Compound & Space group & Case & Theory & Remark & Result \\
\hline
CoLaGe & No. 129 & double counting: fixed, kelvin: 600 & PBEsol+DMFT at 600 K with a fixed double counting & - & magnetic ions' share of the states at the poorer edge of the gap by DMFT, taken as 0 if there is no gap or a wide band sets it 0.00 % \\
LaV2Ir2 & I4/mmm & - & r²SCAN & - & wavelength (dip in reflectance) 440 nm; reflectance (dip in reflectance) 42 % \\
In$_{3}$Pd$_{2}$La & No. 191 & - & r²SCAN & - & plasma frequency 5.51 eV; rms Fermi velocity 7.58 ×10⁵ m/s; resistivity times mean free path 13.0 ×10⁻¹⁶ Ω m²; lowest plasma frequency 5.09 eV; highest plasma frequency 5.70 eV; resistivity times mean free path along best axis 12.1 ×10⁻¹⁶ Ω m² \\
Al$_{3}$AgAs$_{2}$Se$_{2}$ & No. 115 & As-on-Al antisite, site 1d at 0 0 0.5 & r2SCAN with HSE06 band edges & further charges may be stable & zero phonon line (electron capture at charge +1) 1.16 eV; relaxation energy (electron capture at charge +1) 0.19 eV; mean phonon energy (electron capture at charge +1) 34 meV; lower bound on the Huang Rhys factor (electron capture at charge +1) 5.8; classical barrier to nonradiative capture (electron capture at charge +1) 1.21 eV; emission peak if radiative (electron capture at charge +1) 0.97 eV \\